First-principles data

crystal; space group; theory; result
Ta2SbO6F; Imma; r2SCAN+rVV10; cell volume (40 atoms) 561.2 Å³
Ni1 Sn4; Ccce, #68; DFT (PBE); "cell volume (20 atoms) 473.9 Å³; volume per atom 23.70 Å³"
Co1 Mo3 Ru4; Cmm2, #35; r2SCAN+rVV10; "cell volume (16 atoms) 221.7 Å³; volume per atom 13.86 Å³"
chalcopyrite CuInSe2; -; DFT (PBEsol); "cell volume 386.1 Å³; number of formula units Z 4"
F2 Xe1; I4/mmm, #139; HSE06+D3; cell volume (Z = 2) 138.2 Å³
N2 Se1 Th2; P-3m1, #164; PET-OMat-S (machine-learned potential); "cell volume 101.9 Å³; number of atoms in the cell 5; volume per atom 20.38 Å³"
Mg2Pb2ZnSe5; Imm2; r2SCAN meta-GGA; cell volume (Z = 2) 604.6 Å³
Mo1 Ti2 Zr1; P4/mmm, #123; DFT (PBEsol); "cell volume 69.63 Å³; number of formula units Z 1"
AuGa; Pnma; revTPSS; cell volume (8 atoms) 137.2 Å³
Fe3Pb4; C2/m; r2SCAN meta-GGA; cell volume (Z = 2) 303.2 Å³
Cd1 Hg2 Se6 Zn3; P1, #1; PET-OMat-S (machine-learned potential); cell volume (Z = 1) 322.2 Å³
Cd4 S3 Se1; Amm2, #38; Stillinger-Weber (force field); "cell volume 446.8 Å³; number of atoms in the cell 16"